Computed values

CsBa2ReO6 (P2_1/c)
functional: DFT (r2SCAN)
largest {hkl} Wulff area fraction: 33 %
ECS flatness: 1.1
elongation ratio of the Wulff shape: 1.08